Formula, Symmetry, System, Functional, Remark, Result
monoclinic C13H12O5, P21, -, HSE06, -, calculated minimum direct band gap 4.29 eV; calculated E_g^SOC 4.29 eV
orthorhombic Sr2MnGaSe5, Cmc21, -, r2SCAN+rVV10, -, calculated band gap in the semiconducting spin channel 1.71 eV
tetragonal CaPb2Cl6, P42/mnm, -, r2SCAN+rVV10, -, valence-band separation E_v1 − E_v2 0.31 eV
orthorhombic TiVSi, Pnma, -, r2SCAN, -, elastic stiffness C11 298 GPa; elastic stiffness C12 142 GPa; elastic stiffness C13 87.5 GPa; elastic stiffness C22 222 GPa; elastic stiffness C23 113 GPa; elastic stiffness C33 359 GPa
Li2InGaTe4, I-4, -, r2SCAN+rVV10, -, shortest Ga–Te bond length 2.62 Å; shortest Li–Te bond length 2.72 Å; shortest In–Te bond length 2.80 Å
monoclinic ZrO2, -, La_Zr–Ga_Zr pair, HSE06, -, net spin magnetic moment m_s at defect charge -2 0 Bohr magnetons
monoclinic SrCa2MgF8, P2/m, -, r2SCAN, -, Fröhlich α (electrons) 4.81; polaronic binding energy of a conduction electron 245 meV; e⁻ polaron eff. mass 2.0 m0; effective longitudinal optical phonon frequency 47 meV
triclinic C14H13N3OS, P-1, -, r2SCAN+rVV10, -, zz component of the O electric-field-gradient tensor in its principal axis system -15.5 ×10²¹ V/m²; asymmetry parameter η of the O EFG tensor 0.14; absolute value of eQV_zz/h at the oxygen nucleus 9.59 MHz; highest ν_NQR(O) 2.87 MHz; zz component of the S electric-field-gradient tensor in its principal axis system 20.3 ×10²¹ V/m²; asymmetry parameter η of the S EFG tensor 0.75
monoclinic MgHg2Te3, Cc, -, PBEsol, doubtful: the gap is so narrow that the bands may be inverted, effective mass of electrons 0.03 m0
wolframite-type MgMoO4, -, V_Mo, HSE06, -, E(+3/+4) - E_VBM 0.31 eV; E_CBM - E(+3/+4) 3.63 eV; E(-3/-2) - E_VBM 3.28 eV; E_CBM - E(-3/-2) 0.67 eV
tetragonal Sc2Pt2Bi, P4/mbm, -, r2SCAN, -, Sc-3d N(E_F) per eV per Sc atom 0.54; Pt-5d N(E_F) per eV per Pt atom 0.14; Bi-6s N(E_F) per eV per Bi atom 0.056; Bi-6p N(E_F) per eV per Bi atom 0.33
orthorhombic Sr3PbH2, Cmcm, -, r2SCAN+rVV10, -, n(Pb 6s) per atom summed over filled states 1.8; Pb 6s-band center vs. VBM (occupied states) -7.58 eV; n(Pb 6p) per atom summed over filled states 4.4; Pb 6p-band center vs. VBM (occupied states) -0.71 eV; n(H 1s) per atom summed over filled states 1.6; H 1s-band center vs. VBM (occupied states) -3.79 eV
Mg3CdS4, P-43m, -, r2SCAN, -, elastic stiffness C11 74.6 GPa; elastic stiffness C12 52.8 GPa; elastic stiffness C44 30.0 GPa
orthorhombic KCuPuS3, Cmcm, -, r2SCAN, -, shear modulus 18.2 GPa; tensile modulus 46.6 GPa; Poisson's ratio ν 0.28; crystallographic density D_x 5.16 g/cm³; bulk modulus 31.3 GPa; A^U 3.7
LaPaV2O8, I-4, -, r2SCAN, -, energy above the convex hull 96 meV atom⁻¹; cohesive energy 6.76 eV/atom; crystallographic density D_x 6.46 g/cm³; formation enthalpy with spin-orbit coupling -3.240 eV/atom
triclinic C20H10CoN12, P-1, -, HSE06, -, calculated E_gap 3.5 eV
clinopyroxene NaMnGe2O6, -, -, r2SCAN + SOC, -, orbital magnetic moment of manganese with spins along [0.26 0 1] -0.027 Bohr magnetons
Y3Zn4Ga2, C2/m, -, r2SCAN, -, absorptive part of the interband relative permittivity at 3 eV 8.8; absorptive part of the interband relative permittivity at 5 eV 9.8
perovskite CuSeO3, Pnma, at 300 K, r2SCAN, -, κ_L along a 4.8 W m-1 K-1; lattice thermal conductivity κ_l in the b direction 6.6 W m-1 K-1; c-axis phonon thermal conductivity k_ph 4.3 W m-1 K-1
triclinic LiIn2TiCl6, P-1, -, HSE06, -, maximum magnitude of the atomic-sphere moment μ(Ti) 0.82 Bohr magnetons
C16H20FeLiN, P-1, -, r2SCAN+rVV10 shifted to the HSE06 gap, -, photon energy hν at the 1 per micron onset of direct absorption 4.76 eV; calculated optical absorption onset relative to E_g 0.04 eV; photon energy hν at the 10 per micron onset of direct absorption 6.18 eV; optical absorption coefficient for vertical transitions at a wavelength of 589 nm 0.00 per μm; photovoltaic efficiency limit of a 0.5 μm film from direct optical transitions 0.0 %
monoclinic Tl2CeSnTe4, P2/m, -, r2SCAN+rVV10, -, worst-axis resistivity scaling figure of merit ρ_0 × λ 167 ×10⁻¹⁶ Ω m²
ScHfFe2Al4, Pm, -, r2SCAN, -, absolute value of eQV_zz/h at the hafnium nucleus 1460 MHz; highest ν_NQR(Hf) 313 MHz
patronite VS4, -, at a temperature of 600 K, r2SCAN+rVV10, -, lattice thermal conductivity κ_L 3.3 W m-1 K-1; isotopically pure lattice thermal conductivity 3.3 W m-1 K-1; lattice contribution to the thermal conductivity with 100 nm grains 2.7 W m-1 K-1; phonon thermal diffusivity 1.7 mm²/s; volumetric heat capacity at constant volume 1.89 MJ/(m³ K); heat-capacity-weighted anharmonic phonon linewidth as a percentage of frequency 3.0